{"compound": "Ta5W3C8", "space_group": "R-3m", "method": "MACE-MPA-0 (machine-learned potential)", "volume of the conventional unit cell (hexagonal axes, 48 atoms) [Å³]": 523.7, "volume per atom [Å³]": 10.91}
{"compound": "ReFeRhGe", "space_group": "F-43m", "method": "HSE06", "remark": "doubtful", "volume of the conventional unit cell [Å³]": 219.5, "number of formula units Z": 4, "volume per atom [Å³]": 13.72}
{"compound": "PbMnI4", "space_group": "P2/m", "method": "r²SCAN+U+rVV10", "volume of the conventional unit cell (6 atoms) [Å³]": 229.4}
{"compound": "TaNbSb2", "space_group": "Imm2", "method": "MACE-MPA-0 (machine-learned potential)", "unit-cell volume [Å³]": 172.2, "number of formula units Z": 2, "volume per atom [Å³]": 21.52}
{"compound": "Fe4SeS5", "space_group": "C2", "method": "PBEsol", "cell volume [Å³]": 270.8, "number of formula units Z": 2, "volume per atom [Å³]": 13.54}
{"compound": "Cd5MnSe2Te4", "space_group": "Cm", "method": "MACE-MPA-0 (machine-learned potential)", "volume of the conventional unit cell (24 atoms) [Å³]": 810.4}
{"compound": "KI2", "space_group": "P-1", "method": "r2SCAN", "unit cell volume [Å³]": 289.3, "number of formula units Z": 2}
{"compound": "ZrVO4", "space_group": "C2/c", "method": "r2SCAN", "unit cell volume [Å³]": 250.6, "number of atoms in the cell": 24}
{"compound": "ψ-Au3In2", "method": "PBE", "cell volume V [Å³]": 110.1, "number of atoms in the cell": 5}
{"compound": "V3Mo2B6", "space_group": "Cmmm", "method": "r2SCAN", "cell volume V (Z = 2) [Å³]": 201.3}
{"compound": "Pt2GeSi", "space_group": "Pmn21", "method": "PET-OMat-S (machine-learned potential)", "cell volume V [Å³]": 128.5, "number of atoms in the cell": 8}
{"compound": "RbH2PO4", "space_group": "P21", "method": "r2SCAN", "volume of the unit cell [Å³]": 211.7, "number of formula units Z": 2, "volume per atom [Å³]": 13.23}
{"compound": "YScAl2N4", "space_group": "P2/m", "method": "LDA", "conventional cell volume (Z = 1) [Å³]": 82.57}
{"compound": "HfAuZn2", "space_group": "F-43m", "method": "TM", "unit cell volume [Å³]": 260.4, "number of formula units Z": 4}
{"compound": "Na2Ag2GeO4", "space_group": "Pban", "method": "r2SCAN", "cell volume (18 atoms) [Å³]": 310.5, "volume per atom [Å³]": 17.25}
{"compound": "CuAgIrBr6", "space_group": "R3", "method": "rVV10", "conventional cell volume (hexagonal axes, Z = 3) [Å³]": 691.8}